Simulation summary

| Crystal | Space group | Functional | C11 [GPa] | C12 [GPa] | C13 [GPa] | C22 [GPa] | C23 [GPa] | C33 [GPa] |
|---|---|---|---|---|---|---|---|---|
| Rh3IrAl4 | Pmmm | r²SCAN | 356 | 157 | 158 | 385 | 131 | 384 |